Computed values

We ran PBEsol on AlCu6Li (Amm2) and found that its calculated electronic band gap is 0.00 eV.

When the (10-17) facet of ordered Sr0.5Ca0.5O (R-3m) (terminated by a half layer of Sr, with O beneath) is calculated with r2SCAN, the surface energy σ is 1.04 J m⁻².

When Al3ZnPd2Hf3 (P-62m) is calculated with r2SCAN, the reflectance at 450 nm is 59 %, the reflectance at 550 nm is 54 %, the reflectance at 633 nm is 62 % and the reflectance at 650 nm is 62 %.

We ran EAM (force field) on CuCo5Ni2 (Cmmm) and found that its lowest ω_opt(Γ) (< 0 if imaginary) is 125.0 cm^-1.

We ran r2SCAN on Al3LuPb2O8 (Pn-3m) and found that its distance to the convex hull is 54 meV per atom, its cohesive energy is 5.89 eV atom⁻¹, its density is 6.38 g cm⁻³ and its energy of formation including the spin-orbit interaction is -2.742 eV atom⁻¹.

When yttrium on the calcium site (next to 3 Ag, 6 P and 3 Zn) in Zn2Ag2Ca3P4 (P-3m1) (1 in 9) is calculated with PET-MAD-S 1.6 (machine-learned potential), the energy of substitution is -0.01 eV.

When BiGaS4 (Cmmm) is calculated with WC, the volume per atom is 23.5 Å³ per atom.

We ran r2SCAN+rVV10 shifted to the HSE06 gap on C8H6CdClN3O3S (P21) and found that its real part of the refractive index for E ∥ b at 589 nm is 1.72, its n(589 nm) at 37° from c is 1.76 and its n (λ = 589 nm, E at 46° to a) is 1.92.

In experiments on YbS (Fm-3m), the zone-centre TO phonon is 203 cm⁻¹ (77 K, IR). We ran r2SCAN+D3 on NaCl-type YbS and found that its zone-center TO phonon frequency is 237 cm^-1.

When VNbP (P-62m) is calculated with r2SCAN, the single-crystal elastic constant C11 is 375 GPa, the single-crystal elastic constant C12 is 163 GPa, the single-crystal elastic constant C13 is 153 GPa, the single-crystal elastic constant C33 is 354 GPa and the single-crystal elastic constant C44 is 149 GPa.

When IrScYO6 (P-31c) (at 300 K) is calculated with r2SCAN, the cubic anharmonic force as a percentage of the harmonic force at classical thermal displacements is 15, the 4ph percentage of the scattering rate of heat-carrying modes is 4 and the percentage contribution of tunneling to thermal conductivity is 4.

We ran r2SCAN on the (1 1 0) facet of Sn5Li2 (P4/mbm) (terminated by 2 Sn, with Li beneath) and found that its surface energy σ is 0.46 J m⁻².

When CrMnNa2Se4 (P2/m) is calculated with HSE06, the calculated energy gap for one spin direction is 2.72 eV.

We ran r2SCAN shifted to the HSE06 gap on La3BiO6 (R-3) and found that its ordinary refractive index at 589 nm is 2.16 and its RI at 589 nm (along c) is 2.13.

As measured, BaBr2O6 (phase not stated) has a formation enthalpy of -752.66 kJ/mol (298 K). When BaBr2O6 (Fdd2) is calculated with r2SCAN, the formation energy is -0.74 eV atom⁻¹.

When the (11-20) facet of InAgAu2Sb (P3m1) (6.4 Å film) is calculated with PBEsol, the vacuum work function is 4.57 eV.

We ran r2SCAN on Ga4InIrY (P4/mmm) (remark: metallic, and in good metals electrons carry most of the heat) and found that its electronic thermal conductivity κe at 300 K estimated using the Wiedemann-Franz law is 42 W m-1 K-1, its bulk modulus divided by modulus of rigidity is 1.99, its P-wave velocity VP is 4.43 km/s, its shear wave velocity is 2.43 km/s, its average speed of sound is 2.71 km/s, its Debye temperature (ΘD) is 302 K and its minimum lattice thermal conductivity κ_min is 0.73 W m-1 K-1.

When C24H20N4O4 (P-1) is calculated with r2SCAN+rVV10, the nearest-neighbour H–N distance is 1.04 angstrom, the nearest-neighbour C–H distance is 1.08 angstrom, the nearest-neighbour C–O distance is 1.25 angstrom, the nearest-neighbour C–N distance is 1.34 angstrom and the C–C nearest-neighbor distance is 1.37 angstrom.

We ran r2SCAN on La8Te (P-62m) and found that its net magnetization is 0.16 μB/atom.

When holes in the valence band of PtBa2H6 (Cmce) is calculated with HSE06+SOC, the 300 K Seebeck coefficient when doped to 1e+18 carriers per cubic centimeter is 732 μV K⁻¹, the 300 K Seebeck coefficient when doped to 1e+19 carriers per cubic centimeter is 534 μV K⁻¹, the 300 K Seebeck coefficient when doped to 1e+20 carriers per cubic centimeter is 334 μV K⁻¹ and the 300 K Seebeck coefficient when doped to 1e+21 carriers per cubic centimeter is 127 μV K⁻¹.

We ran HSE06 on ordered CaMgSi0.5Ge0.5 (Pmc21) and found that its calculated electronic band gap is 0.26 eV.

We ran r2SCAN on Ta4CaS8 (P63/mmc) and found that its nearest-neighbour Ta–S distance is 2.44 angstrom and its nearest-neighbour Ca–S distance is 2.81 angstrom.

When GaAgFe (P4/nmm) is calculated with r2SCAN, the magnetic moment on the iron atom is 2.55 μ_B and the magnetic moment on the gallium atom is -0.05 μ_B.

We ran PBEsol on the (11-20) facet of Al4Cu2Ti (R3m) (4.2 Å film) and found that its vacuum work function is 4.17 eV.

When MoKF4 (P21/c) is calculated with r2SCAN, the maximum magnetic moment on an individual atom is 1.16 μ_B and the Js is 0.00 T.

We ran r2SCAN on famatinite-type Cu3AsSe4 and found that its mean energy of the filled selenium 4p states measured from the Fermi level is -3.90 eV.

We ran r2SCAN+rVV10 on the (1 1 -1) facet of AuSi2P3 (Cc) and found that its surface energy σ is 0.86 J m⁻².

We ran PBEsol+DMFT on NiLiP (P4/nmm) (on the lattice of RhNiP) and found that its maximum long-time d-shell magnetic moment in the paramagnetic phase is 0.091 μ_B, its max. instantaneous d moment is 1.009 μ_B and its m*/m_band is 1.217.

We ran r2SCAN on HfHg3Se2F6 (P-3m1) and found that its distance to the convex hull is 0.0 meV per atom, its cohesive energy is 3.82 eV atom⁻¹, its density is 7.53 g cm⁻³ and its energy of formation including the spin-orbit interaction is -2.307 eV atom⁻¹.

We ran r2SCAN on GaPtTm (Pnma) and found that its width of the hyperbolic frequency range is 0.00 eV and its mean imaginary dielectric constant ε₂ due to interband transitions at wavelengths of 800 to 2500 nm is 38.

We ran HSE06 on K2SrBe2F8 (R-3m) and found that its high-frequency dielectric constant ε∞ is 1.98, its refractive index is 1.41, its birefringence magnitude is 0.006, its normal-incidence reflectance below the band gap is 0.029 and its electronic dipole polarizability is 10.0 Å³ per formula unit.

When aluminum on the zinc site in ZnCa2SrO4 (Cmcm) (1 in 4) is calculated with optB88-vdW (remark: doubtful: it includes the strain energy of another functional's geometry), the energy of substitution is -1.91 eV.